Cd₅HgSeTe₅ (space group P3m1), v_{Cd}⁰ center (site 4 of 5), 36-atom simulation cell / DFT-PBEsol (remark: doubtful) / net spin moment of the cell: 0.336 μB / largest spin moment on one atom: 0.031 μB
ZrSn₃S₈ (zirconium tin sulfide) (space group P-3m1), Br_{S} center (site 4 of 4), substitution level 1/24 / TASK (remark: doubtful: the moment doesn't fit the electron count, so bands are partly filled on this k-mesh) / net spin moment of the cell: 0.579 μB / largest spin moment on one atom: 0.054 μB
Cd4SiSe6 (space group Cc), In substituting for Si, 1 in 4 / DFT-r2SCAN (remark: doubtful) / net spin moment of the cell: 0.284 μB / largest spin moment on one atom: 0.097 μB
FeB₂O₄ (space group C2/c), B_{Fe}⁰ center, 28-atom simulation cell / optPBE-vdW (remark: not the ground state) / net spin moment of the cell: 11 μB / largest spin moment on one atom: 3.602 μB
Ti₂WCo intermetallic (space group P4/mmm), v_{Ti}⁰ center, 32-atom simulation cell / DFT-PBEsol (remark: doubtful) / net spin moment of the cell: 0.388 μB
CsCl-type cobalt monosilicide, In_{Co} center, x_In = 6.25% / DFT-PBEsol (remark: doubtful) / net spin moment of the cell: 4.438 μB
LaNi₂O₄ (lanthanum nickel oxide) (space group C2/c), Mg_{La} center, substitution level 1/4 / N12 / net spin moment of the cell: 5.001 μB / largest spin moment on one atom: 0.481 μB
Ga₅Al₂As₆Sb (space group R3m), Sbᵢ⁰ center, 42-atom simulation cell / SCAN+rVV10 (remark: doubtful: the moment doesn't fit the electron count, so bands are partly filled on this k-mesh) / net spin moment of the cell: 0.561 μB / largest spin moment on one atom: 0.112 μB
Pb₃CdS₂Se₂ (space group R3m), As_{S} center (next to 3 Cd and 3 Pb), substitution level 1/8 / revTPSS (remark: doubtful: the moment doesn't fit the electron count, so bands are partly filled on this k-mesh) / net spin moment of the cell: 0.852 μB / largest spin moment on one atom: 0.140 μB